Calculated properties

1. monoclinic HfO2, Zr incorporated on the Hf sublattice neighboring S incorporated on the O sublattice: HSE complex binding energy (S_O^{••••} + Zr_Hf^{×} → (S_O-Zr_Hf)^{••••}, positive if bound) -0.03 eV, complex binding energy (S_O^{••} + Zr_Hf^{×} → (S_O-Zr_Hf)^{••}, positive if bound) 0.04 eV, complex binding energy (S_O^{×} + Zr_Hf^{×} → (S_O-Zr_Hf)^{×}, positive if bound) 0.04 eV, complex binding energy (S_O′ + Zr_Hf^{×} → (S_O-Zr_Hf)′, positive if bound) 0.31 eV